First-principles data

- monoclinic C₇H₆FNO₄ in C2/c, monoclinic: r²SCAN+rVV10 carbon phonon band centre 915 cm-1, hydrogen phonon band centre 1663 cm-1, oxygen phonon band centre 509 cm-1, nitrogen phonon band centre 804 cm-1, fluorine phonon band centre 219 cm-1